triclinic Cu5Au4Al (space group P-1)
functional: r²SCAN
plasma frequency: 7.32 eV
root-mean-square Fermi velocity: 10.3 ×10⁵ m/s
product of electrical resistivity ρ and carrier mean free path λ: 9.72 ×10⁻¹⁶ Ω m²
minimum plasma frequency: 6.85 eV
largest intraband plasma frequency: 7.87 eV
resistivity–mean free path product along the best axis: 8.63 ×10⁻¹⁶ Ω m²